DFT results

| Compound | Method | Calculated band gap [eV] |
|---|---|---|
| pyrochlore Y2Pt2O7 | HSE06 | 3.1 |